DFT results

crystal & symmetry & theory & result \\
\hline
PdZrF6 & P-31c, no. 163 & HSE06 & theoretical smallest valence-to-conduction band separation at the same k-point 4.36 eV \\
CdZnTe2 & I-42d, no. 122 & HSE06 & theoretical smallest valence-to-conduction band separation at the same k-point 1.81 eV \\
Ruddlesden–Popper NaLaTiO4 & - & HSE06 & theoretical smallest valence-to-conduction band separation at the same k-point 4.37 eV; theoretical band gap with SOC 4.25 eV \\
CsTlGa2Cl8 & R-3, no. 148 & r2SCAN+rVV10 & theoretical smallest valence-to-conduction band separation at the same k-point 4.72 eV; theoretical band gap with SOC 4.51 eV \\